r2SCAN+rVV10 gives a film of hexagonal NiSb (0001) on zircon-type HfSiO4 (100) a shortest nearest-neighbor distance across the interface of 1.86 Å.
r2SCAN+rVV10 predicts that a film of orthorhombic NbB (111) on rhombohedral InSe (0001) has a shortest nearest-neighbor distance across the interface of 2.07 Å and an interface dipole Δ of -0.914 eV.
r2SCAN+rVV10 gives Pm-3n Nb3Ge(111) on P-3m1 MgI2(0001) a shortest nearest-neighbor distance across the interface of 2.97 Å and an interface dipole Δ of 0.82 eV.
r2SCAN+rVV10 predicts that a film of tetragonal BaAu2O4 (112) on cubic ZnS (110) has a shortest nearest-neighbor distance across the interface of 1.90 Å.
r2SCAN+rVV10 gives a film of cubic Si (111) on cubic C (111) a shortest nearest-neighbor distance across the interface of 1.95 Å.
r2SCAN+rVV10 gives I-42d SiO2(110) on Pnma Sn2S3(001) a shortest nearest-neighbor distance across the interface of 2.08 Å.
r2SCAN+rVV10 predicts that a film of orthorhombic NiSi (001) on orthorhombic Sr2Si (100) has a shortest nearest-neighbor distance across the interface of 2.29 Å and an interface dipole Δ of 3.17 eV.
r2SCAN+rVV10 gives a film of fcc Au (100) on cubic BaSe (100) a shortest nearest-neighbor distance across the interface of 2.73 Å and an interface dipole Δ of 2.11 eV.